DFT results

NaHF2 (R-3m, no. 166) (at a pressure of 4 GPa) was studied in PBEsol, where its relative change in volume ΔV/V0 equals -9.604 %.
MgBaK3Si (P4/nmm, no. 129) was studied in a learned potential, on slabs that it relaxed and DFT didn't, where its area-weighted surface energy of the Wulff shape (MLIP-relaxed slabs, no DFT relaxation) equals 0.24 J m-2, its relative area of the predominant {hkl} family on the equilibrium crystal shape (ECS), from MLIP-optimized slabs without DFT reoptimization equals 51 %, its equilibrium morphology flatness from MLFF-optimised slabs without DFT re-optimisation equals 2.23, its Wulff shape elongation (MLIP-relaxed slabs, no DFT relaxation) equals 1 and its Wulff particle sphericity Ψ (surface slabs relaxed by a machine-learning force field, not DFT) equals 0.82.